Calculated properties

Compound & Space group & Method & Result \\
\hline
La$_{2}$MoO$_{5}$ & I4/m & r2SCAN+U & energy offset ΔE to the next same-spin valence band 0.00 eV \\
CaV5O7 & P21/c & r2SCAN+U & energy offset ΔE to the next same-spin valence band 0.00 eV \\
Li$_{4}$PdSbO$_{6}$ & C2 & DFT-r2SCAN & energy offset ΔE to the next same-spin valence band 1.34 eV \\
RbMnBi & P4/nmm & r2SCAN+rVV10 & energy offset ΔE to the next same-spin valence band 0.00 eV \\
Rb$_{2}$Y$_{2}$PuS$_{6}$ & C2/m & r2SCAN+rVV10 & energy offset ΔE to the next same-spin valence band 0.26 eV \\
BaCu4TiO(PO4)4 & P4/nmm & DFT-r2SCAN & energy offset ΔE to the next same-spin valence band 0.00 eV \\
NdFe3(BO3)4 & R32 & r2SCAN+U & energy offset ΔE to the next same-spin valence band 0.20 eV \\
α-ferrous molybdate & C2/m, No. 12 & r2SCAN+U & energy offset ΔE to the next same-spin valence band 0.01 eV \\
Cu3Sc2(SeO3)6 & P21/c & DFT-r2SCAN & energy offset ΔE to the next same-spin valence band 0.00 eV \\
RbAgAuCl$_{6}$ & P1 & r2SCAN+rVV10 & energy offset ΔE to the next same-spin valence band 0.42 eV \\
K$_{2}$NpF$_{8}$ & I4/mmm & DFT-r2SCAN & energy offset ΔE to the next same-spin valence band 1.28 eV; absolute energy difference between the majority- and minority-spin VBMs 1.38 eV \\
Mn$_{2}$P$_{2}$S$_{7}$ & C2 & DFT-r2SCAN & energy offset ΔE to the next same-spin valence band 0.09 eV \\